Calculated properties

compound	symmetry	functional	unit cell volume (40 atoms) [Å³]
Ag2LiScCl6	Fm-3m	DFT-r2SCAN	918.2